DFT results

Crystal  Symmetry  System  Functional  Remark  Result
CrCo4Ni  P4/mmm  -  DFT (r2SCAN)  -  abs(C$_Q$) for Ni 2.06 MHz; highest Ni NQR frequency 1.03 MHz
K$_2$BaPbF$_8$  P2/m, monoclinic  -  DFT (r2SCAN)  -  energy above the hull (EAH) 51 meV/atom; atomisation energy per atom 4.10 eV/atom; density ρ 4.50 g/cc; energy of formation including the spin-orbit interaction -2.943 eV/atom
TiP-type HfAs  P63/mmc  (10-10) surface  r2SCAN+rVV10  -  E$_{vac}$ − E$_F$ 4.15 eV
Li4ScSbO6  C2  -  r2SCAN+SOC  -  spin-splitting energy ΔE (VB) 0.00 meV; spin-splitting energy ΔE (CB) 0.00 meV
Ag$_2$GeTeSe$_2$  Imm2, orthorhombic  -  r2SCAN, with independent particles  -  imaginary refractive index k of the film at 365 nm 1.36; optical constant n of the film at a wavelength of 365 nm 3.01
TlAuCl$_2$  R$\bar{3}$m, rhombohedral  -  r2SCAN+rVV10  -  effective mass of holes in the a–b plane 4.6 mₑ; hole effective mass along c 0.60 mₑ
Sr$_2$Mn$_2$O$_4$Te  Pnma, orthorhombic  -  DFT (r2SCAN)  -  occupation n_3d per Mn atom 5.1; barycentre of the filled part of the Mn 3d band referenced to the valence band edge E$_v$ -3.45 eV; occupation n_2p per O atom 5.1; barycentre of the filled part of the O 2p band referenced to the valence band edge E$_v$ -3.97 eV; occupation n_5s per Te atom 1.8; barycentre of the filled part of the Te 5s band referenced to the valence band edge E$_v$ -10.60 eV
Sr6RhCu  P-31c  -  DFT (r2SCAN)  -  average Bader volume of Sr 35.6 Å³; average Bader volume of Rh 68.0 Å³; average Bader volume of Cu 60.7 Å³
Hf$_6$Os$_7$Al$_{16}$  Fm$\bar{3}$m, cubic  -  DFT (r2SCAN)  -  unscreened plasma frequency 2.07 eV; rms electron group velocity at E$_F$ 2.08 ×10⁵ m/s; ρ·λ 28.8 ×10⁻¹⁶ Ω m²
CsW$_2$(NO$_2$)F$_{14}$  P$\bar{1}$, triclinic  -  r2SCAN+rVV10  -  density ρ 4.73 g/cc; decomposition energy (negative if stable) -5 meV/atom
RbZn$_2$(HPO$_4$)(PO$_4$)  P$\bar{1}$, triclinic  substitutional Li impurity at the Zn site (LiZn), crystallographic site 2i, (x, y, z) = (0.31, 0.39, 0.89)  r2SCAN with HSE06 band edges  further charges may be stable  zero-phonon transition energy for electron capture by the q = 0 defect 3.95 eV; d$_{FC}$ (electron capture, initial charge state 0) 1.46 eV; average phonon energy for electron capture in charge state 0 82 meV; lower bound on the Huang–Rhys factor S for electron capture in charge state 0 17.8; classical energy barrier to non-radiative electron capture by the defect in charge state 0 1.06 eV; peak photon energy emitted if electron capture by the 0 charge state is radiative 2.49 eV
Sc$_{12}$Ni$_5$Bi  Immm, orthorhombic  -  DFT (r2SCAN)  -  total spin magnetic moment with spin-orbit coupling 1.60 μB per formula unit
PtTi3S8  R-3m  electrons  HSE06+SOC  -  thermopower S with 1e+18 carriers/cm³ at 300 K -486 uV/K; thermopower S with 1e+19 carriers/cm³ at 300 K -294 uV/K; thermopower S with 1e+20 carriers/cm³ at 300 K -135 uV/K; thermopower S with 1e+21 carriers/cm³ at 300 K -82 uV/K
C$_6$H$_8$CdN$_{10}$O$_4$  C2/c, monoclinic  (11$\bar{1}$)-oriented surface, top layer H (out of NH), then H (out of CH), N (out of ON), Cd, O (out of ON), C (out of CH), CO, N (out of NH) and NH$_2$  r2SCAN+rVV10  -  outward shift δz of outer H atoms with respect to mid-slab -1.86 Å
C28H24CoN6O8  P-1  -  r2SCAN+rVV10 shifted to the HSE06 gap  -  E$_{onset}$ (direct absorption, α = 1/μm) 3.60 eV; calculated blueshift of the absorption onset from the bandgap 0.09 eV; E$_{onset}$ (direct absorption, α = 10/μm) 5.57 eV; direct absorption coefficient at 589 nm 0.00 per μm; ideal solar conversion efficiency of a 0.5 micron thick PV cell without phonon-assisted absorption 1.0 %
Sr$_4$Mg$_5$La  P4/mmm, tetragonal  (110)-oriented surface, 11.5 Å thick film  HSE12s  -  density of states within about 0.2 eV of the Fermi energy 0.954 states/eV per atom